compound & space group & functional & interband ε2 (0.5 eV) & interband ε2 (0.75 eV) & interband ε2 (1 eV) & interband ε2 (1.25 eV) & interband ε2 (1.5 eV) & interband ε2 (2 eV) \\
\hline
monoclinic Cu5Te6 & #12 & r²SCAN & 138 & 81 & 42 & 21 & 12 & 4.7 \\